DFT results

film of Fm-3m ScB12 (111) on R-3c Ga2O3 (0001) by r2SCAN+rVV10 => shortest distance across 1.49 Å, interface dipole 0.747 eV
film of Fm-3m Al (110) on P2_1/c LaVO4 (001) by r2SCAN+rVV10 => shortest distance across 1.80 Å, interface dipole 0.0840 eV
P4/mmm TiAlN2(001) [rock salt (100)] on I4/mmm Bi2O2Se(103) by r2SCAN+rVV10 => shortest distance across 1.80 Å
film of F-43m LiAlSi (110) on Cmm2 V2MoO8 (010) by r2SCAN+rVV10 => shortest distance across 1.74 Å
Fm-3m ThP(100) on P42/nmc HfO2(001) by r2SCAN+rVV10 => shortest distance across 2.35 Å, interface dipole -1.12 eV
film of Cmcm ScGe2 (010) on P4/nmm WO3 (001) by r2SCAN+rVV10 => shortest distance across 2.01 Å, interface dipole -3.23 eV
Pm-3m YZn(110) on Fm-3m CaO(100) by r2SCAN+rVV10 => shortest distance across 2.40 Å, interface dipole 2.93 eV
film of P2_1/m MoTe2 (001) on I4_1/amd GdVO4 (100) by r2SCAN+rVV10 => shortest distance across 3.25 Å, interface dipole -0.31 eV
film of Pm-3m YZn (110) on Fm-3m PbTe (100) by r2SCAN+rVV10 => shortest distance across 2.66 Å
I4/mcm Ba3SiO5(112) on F-43m CdSe(110) by r2SCAN+rVV10 => shortest distance across 2.16 Å, interface dipole -2.43 eV
Im-3 IrAs3(100) on Fd-3m ZnGa2O4(100) by r2SCAN+rVV10 => shortest distance across 1.79 Å
Cmcm HfSi2(021) on Fm-3m MgO(100) by r2SCAN+rVV10 => shortest distance across 1.85 Å, interface dipole 1.96 eV